Simulation summary

CuMg₂AlSe₄ (space group I4̄2m, no. 121), Al-on-Mg antisite defect, growth conditions most conducive to defect formation / r2SCAN with HSE06 band edges (remark: further charges may be stable) / defect formation energy at the valence band maximum (q = +1): -0.97 eV / defect formation energy at the valence band maximum (q = -1): 4.47 eV
TiMoNi₆ (space group Pmm2, no. 25) / DFT-r2SCAN / formation energy: -0.24 eV atom⁻¹
Si(111) covered by PtSi, with Sr segregation / DFT-r2SCAN / specific interfacial energy: 0.47 J m-2
PtSbTe (space group Pmn21) / r2SCAN+rVV10 / elastic constant C44: 38.5 GPa / elastic constant C55: 26.9 GPa / elastic constant C66: 18.4 GPa
SbO₂At (space group Cmcm, no. 63), ε_biax = -2% in the (001) plane / r2SCAN+D3(BJ) / frequency of the lowest Γ-point optical mode (negative values denote imaginary frequencies): -34.26 cm^-1
trigonal BiPO₄(101̄0)/zircon-type YVO₄(100) interface / r2SCAN+rVV10 / smallest cross-interface atomic separation: 2.23 Å
Y₃ReB₇ (space group Cmcm, no. 63) / DFT-r2SCAN / elastic constant C11: 345 GPa / elastic constant C12: 84.0 GPa / elastic constant C13: 89.7 GPa / elastic constant C22: 324 GPa / elastic constant C23: 88.8 GPa / elastic constant C33: 384 GPa
CaZn₂Ga₃ (space group Immm, no. 71) / DFT-r2SCAN / unscreened plasma energy of the conduction electrons: 5.41 eV / lowest principal unscreened plasma frequency: 3.94 eV / lowest plasmon frequency: 13.21 eV / localised surface plasmon Q factor (−ε_1/ε_2) for 633 nm light: 0.57 / total solar absorptance of an opaque surface: 27 % / visible transmittance T_vis at a film thickness of 10 nm: 15 %
CsCl-type LaIn (space group Pm3̄m, no. 221) / DFT-r2SCAN / elastic constant C11: 63.3 GPa / elastic constant C12: 45.8 GPa / elastic constant C44: 40.6 GPa
Nb₁₂InGa₃ (space group Pmmm, no. 47) / DFT-r2SCAN / ε″ (interband, 0.5 eV): 132 / ε″ (interband, 0.75 eV): 62 / ε″ (interband, 1 eV): 28 / ε″ (interband, 1.25 eV): 31 / ε″ (interband, 1.5 eV): 28 / ε″ (interband, 2 eV): 27
Ba₂OTe (space group P4/nmm, no. 129) / r2SCAN+rVV10 (remark: without LO-TO splitting) / highest optical phonon frequency at Γ: 379 cm^-1
Rh(111) on a β-NaFeO2-type LiGaO₂(010) substrate / r2SCAN+rVV10 / equilibrium interface separation d_eq: 1.86 Å